First-principles data

r2SCAN meta-GGA predicts that Ta3Zn2InC (space group Fd-3m, #227) has a unit cell volume (Z = 16) of 1686 Å³ and a volume per atom of 15.05 Å³. r2SCAN meta-GGA gives SrCa5Ni3Si9 (space group Amm2, #38) a unit-cell volume of 722.2 Å³ and a number of atoms in the cell of 36. HSEsol gives Tl4PbTe3 (space group I4/mcm, #140) a conventional cell volume (32 atoms) of 1007 Å³. SevenNet-l3i5 (machine-learned potential) predicts that W2Al (space group P6_3/mmc, #194) has a unit-cell volume of 92.10 Å³, a number of atoms in the cell of 6 and a volume per atom of 15.35 Å³. HSE06 hybrid DFT gives TaPt (space group P4/nmm, #129) a conventional cell volume (Z = 2) of 66.49 Å³. r2SCAN meta-GGA gives CaBi2TiO6 (space group R3, #146) a unit cell volume (hexagonal axes, 30 atoms) of 423.0 Å³. DFT (PBEsol) gives CuAu2AsS4 (space group I-42m) a cell volume of 325.2 Å³ and a number of atoms in the cell of 16. PBE+U gives Li2MnSnO4 (space group Imma, #74) a cell volume (32 atoms) of 345.9 Å³ and a volume per atom of 10.81 Å³.